With r²SCAN, we obtain for Cs2K3IrO6 [No. 12] a magnitude of the Ir spin magnetic moment with spin-orbit coupling of 0.68 μ_B. Calculations on GdYb(PO4)2 [I-4m2] with r²SCAN yield a magnitude of the Gd spin magnetic moment with spin-orbit coupling of 6.85 μ_B and a magnitude of the Yb spin magnetic moment with spin-orbit coupling of 0.88 μ_B. With r²SCAN, we obtain for CuPaBO5 [C2/c] a magnitude of the Cu spin magnetic moment with spin-orbit coupling of 0.66 μ_B. With r²SCAN, we obtain for Fr2NaEuF6 [No. 225] a magnitude of the Eu spin magnetic moment with spin-orbit coupling of 5.85 μ_B and a net spin moment with SOC of 5.97 μB per formula unit. Calculations on Ce3ThU2N6 [No. 12] with r²SCAN yield a magnitude of the Ce spin magnetic moment with spin-orbit coupling of 0.65 μ_B and a magnitude of the U spin magnetic moment with spin-orbit coupling of 0.91 μ_B. Calculations on Hf2Ti2Nb3 [No. 166] with r²SCAN yield a magnitude of the Ti spin magnetic moment with spin-orbit coupling of 1.09 μ_B. With r2SCAN+rVV10, we obtain for FrCmPo2 [R-3m] a Cm-site μ_spin magnitude (incl. SO coupling) of 6.73 μ_B. With r²SCAN, we obtain for Ti5FeSb2 [No. 140] a magnitude of the Fe spin magnetic moment with spin-orbit coupling of 2.29 μ_B and a net spin moment with SOC of 2.42 μB per formula unit. Calculations on Rb3AgPu2S6 [C2/m] with r2SCAN+rVV10 yield a magnitude of the Pu spin magnetic moment with spin-orbit coupling of 3.82 μ_B. Calculations on hexagonal MnTe with r²SCAN yield a magnitude of the Mn spin magnetic moment with spin-orbit coupling of 4.38 μ_B. With r2SCAN+U, we obtain for FrCo(SO4)2 [No. 2] a magnitude of the Co spin magnetic moment with spin-orbit coupling of 3.05 μ_B. With r2SCAN+rVV10, we obtain for Na3Cr2VTe6 [No. 12] a magnitude of the Cr spin magnetic moment with spin-orbit coupling of 3.23 μ_B, a magnitude of the V spin magnetic moment with spin-orbit coupling of 2.30 μ_B and a net spin moment with SOC of 8.21 μB per formula unit.